Q: What does DFT-HSE06 give for the (10-2) surface of CuAlO(AsO4) (P21/c) (ending in O over O, from the bulk band edges)?
A: The surface ionization energy is 8.61 eV.

Q: What does r²SCANh give for Br6GaK (P1)?
A: The calculated smallest direct gap is 3.229 eV.

Task: estimate the DFT-r2SCAN result for Mn2Pt3Sr (P6/mmm).
Answer: resistivity times mean free path along worst axis 17.8 ×10⁻¹⁶ Ω m²

Q: What does r²SCAN+rVV10 give for C5H10N2O (Cc)?
A: The distance to the next valence band is 0.00 eV.

Q: What does DFT-PBEsol give for Bi2S7Sr2 (Imma)?
A: The density of states within about 0.4 eV of the Fermi level is 0.241 states/eV per atom.

Task: estimate the r²SCAN+rVV10 result for the (001) facet of InS3Sb (Pnma) (S-terminated, with Sb beneath).
Answer: surface energy 0.21 J/m2

Task: estimate the DFT-r2SCAN result for CaSc(BO3)2 (R-3) (remark: metallic, and in good metals electrons carry most of the heat).
Answer: bulk over shear modulus 2.32, longitudinal sound speed 7.65 km/s, transverse sound speed 4.01 km/s, mean sound speed 4.48 km/s, Debye temperature 594 K and minimum lattice thermal conductivity 1.7 W/(m K)

Q: What does r²SCAN+U give for Ca2FeO6V (P21/c)?
A: The formation energy is -2.68 eV/atom.

Task: estimate the DFT-r2SCAN result for the (100) facet of perovskite CaO3Rh (slab: large).
Answer: adsorption energy of H by r2SCAN -1.877 eV

Q: What does DFT-r2SCAN give for Cd3Cu2P10 (R3m)?
A: The formation energy is -0.19 eV/atom.

Q: What does DFT-r2SCAN give for Co5Ir (Cmmm)?
A: The width of hyperbolic range is 0.00 eV and the mean interband ε2 from 800 to 2500 nm is 40.

Task: estimate the DFT-r2SCAN result for Zr5Sb4 (P63/mcm).
Answer: electrons per atom (filled shells, Zr 4d) 3.3, band centre from the Fermi level (filled shells, Zr 4d) -2.37 eV, electrons per atom (filled shells, Sb 5s) 1.5, band centre from the Fermi level (filled shells, Sb 5s) -10.49 eV, electrons per atom (filled shells, Sb 5p) 3.5 and band centre from the Fermi level (filled shells, Sb 5p) -3.94 eV

Q: What does r²SCAN+U+rVV10 give for Br5CuMn (C2/c)?
A: The formation energy is -0.63 eV/atom.

Task: estimate the DFT-PBEsol result for ordered SrPd2In1.5Ga0.5 (P-4m2).
Answer: density of states within about 0.4 eV of the Fermi level 0.494 states/eV per atom

Q: What does DFT-r2SCAN give for Ga2O4Sr (P21/c)?
A: The distance to the next valence band is 0.00 eV.

Q: What does r²SCAN+rVV10 give for Cd2MgTe3 (Cc)?
A: The bulk modulus is 41 GPa.

Task: estimate the DFT-r2SCAN result for Ag2Mg2Zr3 (Cmmm).
Answer: states at the Fermi level 0.62 per eV per atom

Q: What does r²SCAN+U give for CaFe2O4 (Cmcm)?
A: The electron mass (along b) is 3.0 m_e, the electron mass (along a) is 5.1 m_e and the electron mass (along c) is 7.2 m_e.

Q: What does r²SCAN+U give for Ba2La2Mn4O11 (Cmmm) (at 600 K)?
A: The median free path (heat carriers) is 17 nm, the median speed (heat carriers) is 3.1 km/s and the median lifetime (heat carriers) is 4.4 ps.

Task: estimate the DFT-r2SCAN result for tin in nickel at 450 K.
Answer: free energy of segregation to grain boundaries -0.736 eV, segregation energy at the deepest site -1.01 eV and volume added per dissolved atom 8.63 Å³

Task: estimate the DFT-HSE06 result for the (11-20) facet of GaLaRh (P63/mmc) (6.5 Å film) (remark: doubtful: the cell's symmetry or starting geometry may have kept it from a lower structure).
Answer: work function 3.37 eV

Task: estimate the DFT-r2SCAN result for Ni5Rh2Ta (Pbam).
Answer: sizes of spin moments (with spin-orbit coupling, Rh) 0.33 μB and net spin moment (with spin-orbit coupling) 3.36 μB per formula unit

Q: What does HSE06 + SOC give for electron transport in OSc2Se2 (C2/m)?
A: The Seebeck coefficient at 300 K (doping 1e+18 per cm³) is -534 μV/K, the Seebeck coefficient at 300 K (doping 1e+19 per cm³) is -336 μV/K, the Seebeck coefficient at 300 K (doping 1e+20 per cm³) is -152 μV/K and the Seebeck coefficient at 300 K (doping 1e+21 per cm³) is -40 μV/K.

Q: What does r²SCAN+rVV10 give for CoCr3Te8 (C2/m)?
A: The electrons per atom (filled shells, Co 3d) is 7.9, the band centre from the Fermi level (filled shells, Co 3d) is -1.55 eV, the electrons per atom (filled shells, Cr 3d) is 5.0, the band centre from the Fermi level (filled shells, Cr 3d) is -1.90 eV, the electrons per atom (filled shells, Te 5s) is 1.8 and the band centre from the Fermi level (filled shells, Te 5s) is -11.07 eV.

Q: What does DFT-PBEsol give for ordered Ba0.5Sr0.5Cu2 (Immm)?
A: The formation energy is 0.02 eV/atom.

Q: What does HSE06 + SOC give for hole-type charge carriers in BiNO5Sr (Cm)?
A: The highest power factor over relaxation time (300 K) is 5.9 ×10¹⁰ W/(m K² s), the highest power factor over relaxation time (600 K) is 14 ×10¹⁰ W/(m K² s) and the highest power factor over relaxation time (900 K) is 19 ×10¹⁰ W/(m K² s).

Task: estimate the DFT-PBEsol result for Nb6VZn (I4/mmm).
Answer: volume 16.6 Å³/atom

Q: What does DFT-r2SCAN give for CrB-type ScSi (Cmcm) (at 5 GPa) (remark: without LO-TO splitting)?
A: The highest zone-center phonon frequency is 422 cm-1.

Task: estimate the r²SCAN+rVV10 result for CsCl-type SbTh.
Answer: colour CIELAB (L*) 77, colour CIELAB (a*) -3, colour CIELAB (b*) -5 and colour CIELAB (C*) 5

Task: estimate the r²SCAN+rVV10 result for BaBi3 (Cmcm).
Answer: permittivity at 633 nm (ε1) -6.0 and permittivity at 633 nm (ε2) 8.2

Task: estimate the DFT-r2SCAN result for Au2Ga3Mg3 (Cmcm).
Answer: interband ε2 (3 eV) 14 and interband ε2 (5 eV) 3.3

Q: What does r²SCAN+rVV10 and r²SCAN give for monocarboaluminate (Ca4Al2(CO3)(OH)12·5H2O)?
A: The largest longitudinal e is 0.09 C/m², the largest longitudinal d is 2.4 pC/N, the size of hydrostatic d is 1.8 pC/N, the largest longitudinal g is 46.9 mV m/N, the largest thickness coupling k2 is 0.2 % and the largest shear thickness coupling k2 is 0.7 %.